First-principles data

Th2AsN2 (C2/m) by r2SCAN meta-GGA => unit cell volume (Z = 4) 441.4 Å³, volume per atom 22.07 Å³
NbPdSi (I4mm, #107) by r²SCAN+SOC => unit cell volume (Z = 2) 89.68 Å³
Sc4AsTe3 (Cmmm) by r²SCAN+rVV10 => unit cell volume (Z = 2) 384.2 Å³
Ga$_{2}$MoO$_{6}$ (Pbcn, #60) by r²SCAN+rVV10 => unit cell volume (Z = 4) 372.2 Å³
PbS (P63/mmc) by PET-OMAD-S (machine-learned potential) => unit cell volume (Z = 2) 125.6 Å³
Ba$_{2}$SnTe$_{3}$ (C2/m, #12) by r2SCAN meta-GGA => unit cell volume 482.7 Å³, number of atoms in the cell 12
KScTi$_{2}$O$_{6}$ (Amm2, #38) by r2SCAN meta-GGA => unit cell volume (20 atoms) 236.9 Å³
TiMoGe$_{4}$ (F222, #22) by TM => unit cell volume (24 atoms) 362.9 Å³